Computed values

Formula  Symmetry  System  Method  Remark  Result  experiment
Nb2VSe2S4  No. 156  -  r2SCAN+rVV10  -  magnetic moment 0.3 μB per atom  -
melt-quenched amorphous Hf33.33O66.67  -  Cd_Hf  HSE06  this method missed its lab check; a learned potential made the glass; only 3 of 6 sites gave a value  standard deviation over sites of the vertical level above valence band (charge -2 to -1) 0.09 eV  -
CuIn2AsS2  No. 119  electrons in the conduction band  HSE06 + spin-orbit coupling  -  Seebeck coefficient at 900 K (doping 1e+18 per cm³) -290 μV/K; Seebeck coefficient at 900 K (doping 1e+19 per cm³) -168 μV/K  -
Pd2HfF8  C2/m  -  r2SCAN and HSE06  -  electronic permittivity 2.77; ionic permittivity 3.79; refractive index 1.66; birefringence 0.148; reflectance below the gap 0.062; electronic polarisability 13.6 Å³ per formula unit  -
V2GaN MAX phase  -  -  r2SCAN+DMFT at 600 K with a fixed double counting  -  magnetic ions' share of the states at the poorer edge of the gap by DMFT, taken as 0 if there is no gap or a wide band sets it 0.00 %  -
IrAl5  No. 47  +1.6% biaxial strain in the (010) plane  HSE06  -  lowest optical phonon at the zone centre (negative if imaginary) 106.9 cm⁻¹  -
Ga3AlSb4  Amm2  -  mBEEF  -  formation energy -0.2 eV per atom  -
TiTe  No. 109  -  r²SCAN  -  field gradient Vzz (Ti) 0.66 ×10²¹ V/m²; field gradient's asymmetry (Ti) 0.46; quadrupole coupling size (Ti) 3.97 MHz; highest NQR line (Ti) 0.833 MHz; field gradient Vzz (Te) -2.03 ×10²¹ V/m²; field gradient's asymmetry (Te) 0.41  -
Ca2Bi2O5  No. 14  -  r²SCAN  -  formation energy -2.1 eV per atom  -
Mn3FeGe3  No. 63  -  r²SCAN  -  magnetic moment 1.1 μB per atom  -
Rb3Li2NpCl9  No. 164  -  r2SCAN+U  -  energy above hull 19 meV/atom; density 3.24 g/cm³  -
Cu2ZnSiSe2S2  C2  F on S's site, in the growth that favours it most  r2SCAN with HSE06 band edges  -  formation energy with Fermi level at valence band top (charge +1) 0.80 eV; formation energy with Fermi level at valence band top (charge -1) 3.70 eV  -
CuInTe2  Pmn21  (100) surface, 6.6 Å film  HSE06  -  surface electron affinity 4.1 eV  -
In2Te3  P61  -  r2SCAN+rVV10 shifted to the HSE06 gap  -  refractive index at 589 nm (across c) 3.92; refractive index at 589 nm (along c) 3.50  -
Co2Pt2Cu3  No. 160  -  PBEsol+DMFT  -  largest lasting moment of a d shell in the paramagnet 1.584 μB; largest instantaneous moment of a d shell 1.862 μB  -
NiRh2Ir  No. 99  -  r²SCAN  -  unscreened plasma energy of free electrons 7.34 eV; least unscreened plasma energy over polarisations 6.94 eV; lowest plasmon 8.81 eV; plasmonic quality −ε1/ε2 at 633 nm 1.0; sunlight absorbed by an opaque piece 19 %; daylight through a 10 nm film 11 %  -
melt-quenched amorphous As50Ga17Te33  -  -  r2SCAN+rVV10  a learned potential made the glass  density 5.18 g/cm³  -
ordered Hg0.75Zn0.25Se0.5Te0.5  No. 25  -  LDA  -  calculated band gap 0.0 eV  -
Au2Cu  No. 69  I4mm order  r²SCAN  -  calculated band gap 0.0 eV  -
Co3Pb gate on a-ZrO2  -  -  r2SCAN with HSE06 band edges  a learned potential made the glass; doubtful  hole barrier 3.58 eV  -
(10-11)-oriented hexagonal TaB2 surface  -  -  GGA-PBEsol  -  work function 4.5 eV  TaB2 (P6/mmm): work function 4.09 eV (298 K)
RbCaCdCl5  No. 15  -  HSE06  -  calculated least direct gap 5.53 eV; calculated band gap with spin-orbit coupling 5.52 eV  -
(21-30)-oriented MgCu2Sn surface  No. 194  -  r²SCAN  -  surface energy 0.8 J/m²  -
orthorhombic AgGaS2  -  F_S, site 4a at 0.1 0.14 0.61, in the growth that favours it most  r2SCAN with HSE06 band edges  -  formation energy with Fermi level in mid gap 1.09 eV  -